At the r2SCAN, quasi-harmonic to first order, at constant pressure, with the electrons' part, if any level, FeSi-type ruthenium monosilicide (RuSi) [P213] shows a r2SCAN isobaric heat capacity at 300 K of 43.2 J/(mol K).

According to r2SCAN, quasi-harmonic to first order, at constant pressure, with the electrons' part, if any, V6SiC3 [P21/m] has a r2SCAN isobaric heat capacity at 300 K of 195 J/(mol K).

At the r2SCAN+rVV10, quasi-harmonic to first order, at constant pressure, with the electrons' part, if any level, shandite-type Rh3Tl2S2 shows a r2SCAN isobaric heat capacity at 300 K of 169.4 J/(mol K).

According to r2SCAN, quasi-harmonic to first order, at constant pressure, with the electrons' part, if any, cobalt dioxide (CoO2) [Pbcn] has a r2SCAN isobaric heat capacity at 300 K of 51.3 J/(mol K).

As measured, AlN (wurtzite, P63mc) has a heat capacity of 30.1 J/(mol K) (298 K). At the r2SCAN, quasi-harmonic to first order, at constant pressure, with the electrons' part, if any level, 4H-AlN [P63mc] shows a r2SCAN isobaric heat capacity at 300 K of 30.0 J/(mol K).

At the r2SCAN, quasi-harmonic to first order, at constant pressure, with the electrons' part, if any level, MnGeO4 [Cmmm] shows a r2SCAN isobaric heat capacity at 300 K of 103.2 J/(mol K).

According to r2SCAN, quasi-harmonic to first order, at constant pressure, with the electrons' part, if any, FeCo4Al3 [Im-3m] has a r2SCAN isobaric heat capacity at 300 K of 177.6 J/(mol K).

At the r2SCAN, quasi-harmonic to first order, at constant pressure, with the electrons' part, if any level, FeCo7 [Im-3m] shows a r2SCAN isobaric heat capacity at 300 K of 189.6 J/(mol K).